monoclinic SrP3 (space group No. 12); r2SCAN meta-GGA; energy above the ground-state hull 0.0 meV atom⁻¹; crystal binding energy relative to isolated atoms 3.77 eV/atom; mass per unit volume 3.34 g/cm3
monoclinic SnReTeS2Se (space group No. 8), +3% biaxial strain in the (010) plane; r2SCAN meta-GGA; unit cell dimension a 12.86 angstrom; b-axis lattice constant 7.009 angstrom; unit cell dimension c 9.409 angstrom; mass per unit volume 6.096 g/cm3; mean nearest-neighbour distance 2.489 angstrom; minimum distance from S to its nearest neighbors 2.334 angstrom
triclinic Ti3Bi6TeO18 (space group No. 1), missing Bi atom, site 1a at 0.28 0.48 0.61, in the growth that favours it most; r2SCAN with HSE06 band edges; ΔH_f (E_F = E_VBM + E_g/2) 1.79 eV
orthorhombic C9H6O (space group No. 19); r2SCAN+rVV10; effective mass of electrons 3.20 m_e